r2SCAN predicts that SrMgIrGe2 (I-4m2) has a volume of 20 Å³/atom. PET-OMat-S (machine-learned potential) gives monoclinic TiNb<sub>2</sub>TaC<sub>4</sub> (No. 10) a volume of 11 Å³/atom.